| Formula | Space group | Case | Method | Remark | Result | expt. |
|---|---|---|---|---|---|---|
| Fe-Rh-Bi compound FeRh₇Bi₁₆ | P1 | - | r2SCAN+rVV10 | - | density 11.66 g/cm³; energy above competing phases 40 meV/atom; cohesive energy 3.76 eV/atom; states at Fermi level 0.30 per eV per atom | - |
| gadolinium molybdenum oxide Gd₂Mo₄O₁₅ | P1̄ | - | r2SCAN meta-GGA | - | density 4.88 g/cm³; energy above competing phases 0 meV/atom; cohesive energy 6.07 eV/atom | - |
| P₂Rb₂Si | Ibam | - | LAK | - | density 2.92 g/cm³; energy above competing phases -114 meV/atom | - |
| AgPo₂Y | P4/mmm | - | r2SCAN meta-GGA | - | density 8.224 g/cm³; mean distance to the nearest neighbour 3.136 Å | - |
| non-crystalline 75SiO₂·14TiO₂·11CaO | - | - | r2SCAN+rVV10 | a learned potential made the glass | density 2.499 g/cm³; Young's modulus 62.664 GPa; mean coordination of the cations 4.322; mean bond length 1.780 Å; formation energy -3.047 eV/atom | - |
| molybdenum phosphide Mo₁₁P | P3̄m1 | - | r2SCAN meta-GGA | - | density 9.87 g/cm³; cohesive energy 5.45 eV/atom; states at Fermi level 0.57 per eV per atom | - |
| Sc-Rh-In compound Sc₂RhIn | Fm3̄m | - | r2SCAN meta-GGA | - | density 6.60 g/cm³; energy above competing phases 132 meV/atom; cohesive energy 4.65 eV/atom; states at Fermi level 0.55 per eV per atom | - |
| non-crystalline Ga₁₂Ge₄₆As₁₁Se₃₁ | - | - | r2SCAN+rVV10 | a learned potential made the glass | density 5.02 g/cm³ | - |
| hafnium oxide Hf₃O | R3̄c | - | GGA-PBEsol | - | density 13.66 g/cm³; energy above competing phases -10 meV/atom; states at Fermi level 0.28 per eV per atom | - |
| non-crystalline (ZrO₂)₀.₇₆(BaO)₀.₁₇(TiO₂)₀.₀₇ | - | - | r2SCAN+rVV10 | a learned potential made the glass | density 5.36 g/cm³ | - |
| scandium tungsten germanide ScW₂Ge | Pmma | - | r2SCAN meta-GGA | - | density 11.49 g/cm³; energy above competing phases 97 meV/atom; cohesive energy 6.31 eV/atom; states at Fermi level 0.44 per eV per atom | - |
| amorphous Sn43In31Ga14Zn12 oxide | - | - | r2SCAN+rVV10 | a learned potential made the glass | density 6.462 g/cm³; Young's modulus 121.751 GPa; mean coordination of the cations 5.502; mean bond length 2.070 Å; formation energy -1.790 eV/atom | - |
| Hf-Ni-Pd-Sn compound Hf₄Ni₇PdSn₄ | P4̄3m | - | r2SCAN meta-GGA | - | density 11.46 g/cm³; mean distance to the nearest neighbour 2.695 Å; lattice constant a 6.275 Å; mean distance from Pd to its 8 nearest neighbours 2.760 Å; mean distance from Ni to its 8 nearest neighbours 2.711 Å | - |
| Na2TiCrTe4 | P2/m | - | r2SCAN meta-GGA | - | density 5.058 g/cm³; mean distance to the nearest neighbour 2.908 Å; lattice constant a 7.128 Å; lattice constant b 4.093 Å; lattice constant c 7.753 Å; β of the conventional cell 107.8 ° | - |
| AgBi6Zr6S19Cl5 | P21/m | - | r2SCAN+rVV10 | - | density 4.89 g/cm³; energy above competing phases 50 meV/atom; cohesive energy 4.42 eV/atom | - |
| yttrium titanium oxide YTi₂O₅ | C2/c | - | r2SCAN+U | - | density 4.35 g/cm³; energy above competing phases 95 meV/atom | - |
| non-crystalline Sn₁₅As₅₀Sb₅Te₃₀ | - | - | r2SCAN+rVV10 | a learned potential made the glass | density 5.57 g/cm³ | - |
| lutetium iron carbide LuFeC₂ | Amm2 | - | r2SCAN meta-GGA | - | density 9.16 g/cm³ | - |
| rock-salt VN | Fm-3m | - | r2SCAN meta-GGA | - | density 6.05 g/cm³ | density = 6.13 g/cm³ (face-centred cubic) |
| molybdenum iron aluminum silicide MoFe₃Al₆Si₂ | P4/mmm | spin-unpolarized | r2SCAN meta-GGA | - | density 5.22 g/cm³; cohesive energy 4.46 eV/atom; states at Fermi level 0.392 per eV per atom | - |
| HfTi3O8 | P422 | - | HSE06 hybrid DFT | - | density 6.357 g/cm³; mean distance to the nearest neighbour 1.905 Å; lattice constant a 4.947 Å; lattice constant c 4.804 Å; mean distance from the Ti site to its first shell of neighbours 1.982 Å | - |
| Fe-Co-Ni compound FeCoNi₆ | Pmm2 | - | GGA-PBEsol | - | density 9.236 g/cm³; mean distance to the nearest neighbour 2.445 Å; lattice constant a 3.993 Å; lattice constant b 4.927 Å; lattice constant c 4.267 Å; mean distance from the Fe site to its 12 nearest neighbours 2.462 Å | - |
| a-Fe₇₁Ti₁₀B₁₉ | - | - | r2SCAN meta-GGA | a learned potential made the glass | density 6.996 g/cm³; mean coordination 12.135; mean bond length 2.503 Å; formation energy -0.032 eV/atom | - |
| titanium niobium germanide TiNb₅Ge₂ | Amm2 | - | r2SCAN meta-GGA | - | density 8.086 g/cm³; mean distance to the nearest neighbour 2.750 Å; lattice constant a 4.703 Å; lattice constant b 6.051 Å; lattice constant c 9.492 Å; mean distance from Ti to its 11 nearest neighbours 2.891 Å | - |
| BrH₂Sc | P2₁/c | - | r2SCAN meta-GGA | - | density 3.18 g/cm³; energy above competing phases 61 meV/atom; cohesive energy 3.51 eV/atom | - |
| ordered Sn₀.₅Ge₀.₅S₀.₅Te₀.₂₅Se₀.₂₅ | Pm | - | r2SCAN+rVV10 | - | density 5.323 g/cm³; mean distance to the nearest neighbour 2.604 Å; lattice constant a 4.543 Å; lattice constant b 3.945 Å; lattice constant c 11.37 Å; β of the conventional cell 90.25 ° | - |
| Li2TlAsBr6 | R-3 | - | HSE06 hybrid DFT | - | density 4.063 g/cm³; mean distance to the nearest neighbour 2.734 Å; lattice constant a 6.778 Å; lattice constant c 23.81 Å; mean distance from the As site to its 6 nearest neighbours 2.651 Å | - |
| Cu3TaS4 | I-42m | - | r2SCAN meta-GGA | - | density 5.55 g/cm³; energy above competing phases 59 meV/atom; cohesive energy 4.59 eV/atom | - |
| Ge₇Ir₈SiSr₃ | P4mm | - | r2SCAN meta-GGA | - | density 10.53 g/cm³; energy above competing phases 75 meV/atom; cohesive energy 5.57 eV/atom; states at Fermi level 0.32 per eV per atom | - |
| SbPTeSe2 | Cm | - | r2SCAN+D3(BJ) | - | density 5.289 g/cm³; mean distance to the nearest neighbour 2.540 Å; lattice constant a 14.09 Å; lattice constant b 3.909 Å; lattice constant c 10.06 Å; β of the conventional cell 96.33 ° | - |
| CsBaCuO2 | Pnma | - | r2SCAN+U | - | density 5.41 g/cm³; energy above competing phases 5 meV/atom | - |
| C₁₃H₁₅Cl₂NO₂ | P1̄ | - | r2SCAN+rVV10 | - | density 1.46 g/cm³ | - |